DFT results

triclinic C7H9CuNO7P2 [P-1]; r2SCAN+rVV10; average Bader charge of N -1.35 e; average Bader charge of H 0.29 e; average Bader charge of Cu 1.23 e; average Bader charge of C 0.05 e; average Bader charge of P 3.60 e; average Bader charge of O -1.43 e